First-principles data

Calculations on intermetallic EuPtBi (P6₃/mmc) with r²SCAN yield a total spin moment per formula unit of 6.47 μB.
With r²SCANh, we obtain for M'-YTaO4 (P2/c) a magnetic moment of 0.00 μB per formula unit.
Calculations on titanium iron silicide (TiFe₆Si₃) (R3m) with r²SCAN (remark: the magnetic order is undecided) yield a total spin moment of 0.00 μB per formula unit.
Calculations on rubidium lithium iron fluoride (Rb₂LiFeF₆) (Fm3̄m) with r²SCAN+U yield a net moment of 0.00 μB/formula unit.
With r²SCANh, we obtain for Ag₃PS₄ (Pmn2₁) a total spin moment per formula unit of 0.00 μB.
With rev-vdW-DF2, we obtain for epsilon-InSe (P6̄m2) a total spin moment of 0.00 μB per formula unit.
Calculations on iron aluminum tin carbide (Fe₆AlSnC₂) (I4/mmm) with r²SCAN (remark: another spin order may be lower) yield a total magnetization per formula unit of 11.52 μ_B.
With r²SCAN, we obtain for intermetallic Sr₂Pt₂Cd (Immm) a magnetic moment of 0.00 μB/formula unit.
With PBE, we obtain for NdPd2As2 (I4/mmm) (remark: other calculations of this phase find no net moment) a total moment μ_tot of 3.38 μB per formula unit.
Calculations on Rb2NaMn3F12 (P-1) with r²SCAN+U yield a total magnetic moment of 12.00 μB per formula unit.
Calculations on intermetallic YCu₄In (F4̄3m) with r²SCAN yield a net magnetic moment of 0.00 μB per formula unit.
With r²SCAN+U, we obtain for nickel protactinium iridium oxide (NiPaIrO₆) (P4₂nm) a magnetic moment per formula unit of 0.00 μB.
Calculations on SrLa₄ON₄ (I4/m) with r²SCAN yield a net moment per formula unit of 0.00 μB.
With HSE06, we obtain for SrPdMnSiGe (C2) (remark: another spin order may be lower) a magnetic moment of 4.03 μB per formula unit.
Calculations on actinium rhodium oxide (AcRhO₃) (Pnma) with r²SCAN yield a magnetic moment per formula unit of 0.00 μB.
With PBE, we obtain for Zr3Ru4Si4 (Immm) a net moment per formula unit of 0.00 μB.
Calculations on lithium ytterbium sulfide (LiYbS₂) (R3̄m) with r²SCAN yield a total spin moment per formula unit of 0.00 μB.
Calculations on SmY (P63/mmc) with PBEsol (remark: not the ground state) yield a magnetic moment per formula unit of 6.67 μB.
Calculations on ruthenium rhodium indium antimonide (RuRhInSb₄) (Pm) with r²SCAN+rVV10 yield a total spin moment of 0.00 μB per formula unit.
Calculations on PbZn4Sn3O12 (P1) with r²SCAN+rVV10 yield a net moment per formula unit of 0.00 μB.
Calculations on intermetallic MgVFe₄ (F4̄3m) with r²SCAN yield a total moment μ_tot of 6.97 μB per formula unit.
With PBE+U, we obtain for lithium vanadium oxide (Li₈VO₆) (R3̄) a total magnetization per formula unit of 1.00 μ_B.
With r²SCAN, we obtain for indium aluminum nitride (In₃AlN₄) (P2₁) a magnetic moment of 0.00 μB per formula unit.
With r²SCAN, we obtain for barium yttrium actinium oxide (BaY₄AcO₈) (Pmn2₁) a net moment per formula unit of 0.00 μB.
Calculations on BiScHfGeSe₆ (Pmn2₁) with r²SCAN+D4 yield a total spin moment per formula unit of 0.00 μB.
Calculations on chromium iridium silicide (CrIrSi₂) (P2₁/c) with r²SCAN yield a magnetic moment of 0.00 μB/formula unit.
Calculations on intermetallic MnFePdNi (P2/m) with WC (remark: not the ground state) yield a total magnetic moment of 7.19 μB per formula unit.
With r²SCAN, we obtain for V2CrRu (Fm-3m) a net moment of 0.01 μB/formula unit.
Calculations on strontium copper oxide (SrCu₂O₄) (Fmmm) with HSE06+D3 yield a total spin moment of 0.00 μB/formula unit.
With r²SCAN, we obtain for CsKFe2S4 (Cmc21) a total spin moment of 0.00 μB/formula unit.
With r²SCAN+U, we obtain for Na2PbNiO4 (C2/m) (remark: the magnetic order is undecided) a magnetic moment of 0.00 μB/formula unit.
With r²SCAN, we obtain for intermetallic ScZrMn₃Ga (P6₃mc) a total spin moment of 0.00 μB per formula unit.